| Crystal | Symmetry | Theory | Result |
|---|---|---|---|
| Sn2GeSiO8 | P-4m2, no. 115 | PBEsol | unit cell volume 281.7 Å³; number of atoms in the cell 12 |
| Ba2CaAl2O6 (barium calcium aluminum oxide) | R-3m, no. 166 | r2SCAN | unit cell volume (hexagonal axes, Z = 9) 1552 Å³; volume per atom 15.68 Å³ |
| CdTaO3 (cadmium tantalum oxide) | Pm-3m, no. 221 | PBEsol | unit cell volume 63.40 Å³; number of formula units Z 1 |
| Ta-Ru compound Ta2Ru | P4/mmm, no. 123 | MS0 | unit cell volume 97.04 Å³; number of formula units Z 2 |
| Hf2SSeTe2 | P3m1, no. 156 | rVV10 | unit cell volume 331.6 Å³; number of formula units Z 2 |
| Ta2C | Fd-3m | PBE | unit cell volume (Z = 16) 673.0 Å³ |
| CuPTe2 | P-4m2, no. 115 | PBEsol | unit cell volume 98.75 Å³; number of atoms in the cell 4; volume per atom 24.69 Å³ |
| NbIr3 | Pm-3m | rev-vdW-DF2 | unit cell volume (4 atoms) 60.00 Å³ |
| Sc2HfMo | Fm-3m | PBEsol | unit cell volume 312.0 Å³; number of formula units Z 4 |
| ZrV3O9 (zirconium vanadium oxide) | Cc, no. 9 | r2SCAN+U | unit cell volume (52 atoms) 884.0 Å³ |
| LiAl | Pm-3m | r2SCAN+rVV10 | unit cell volume (2 atoms) 30.42 Å³ |
| Ba2GeS3 | C2/c, no. 15 | SevenNet-l3i5 (machine-learned potential) | unit cell volume 720.4 Å³; number of formula units Z 4 |
| Cs2CuSbF6 | P4/mmm, no. 123 | PET-OMAD-S (machine-learned potential) | unit cell volume (Z = 1) 186.7 Å³ |
| InTe | Fm-3m | r2SCAN | unit cell volume (8 atoms) 239.8 Å³ |
| GeB2O4 | Pna21 | r2SCAN | unit cell volume (28 atoms) 266.8 Å³; volume per atom 9.530 Å³ |
| lithium nitrate | R-3c, no. 167 | r2SCAN | unit cell volume (hexagonal axes, Z = 6) 283.2 Å³ |
| Nb29N50 | Amm2 | r2SCAN | unit cell volume (158 atoms) 2062 Å³ |
| Sc2Te2S | R-3m, no. 166 | r2SCAN+D3(BJ) | unit cell volume (hexagonal axes, 15 atoms) 387.8 Å³ |
| TaNbV16N18 (tantalum niobium vanadium nitride) | P-6m2, no. 187 | PBEsol | unit cell volume 620.6 Å³; number of formula units Z 2; volume per atom 8.620 Å³ |
| HfTi3Si2 (hafnium titanium silicide) | Fmm2, no. 42 | r2SCAN | unit cell volume (24 atoms) 389.9 Å³ |
| CdZn3GeO6 | R3m, no. 160 | PBEsol0+SOC | unit cell volume (hexagonal axes, 33 atoms) 379.3 Å³ |
| Y2TiIrSi2 (yttrium titanium iridium silicide) | P-4m2, no. 115 | r2SCAN | unit cell volume 116.4 Å³; number of formula units Z 1 |
| Na2InGaTe4 (sodium indium gallium telluride) | I-42m, no. 121 | HSE06 | unit cell volume 580.5 Å³; number of formula units Z 2 |
| Cs2MgICl3 | Immm | PBEsol | unit cell volume 490.0 Å³; number of atoms in the cell 14; volume per atom 35.00 Å³ |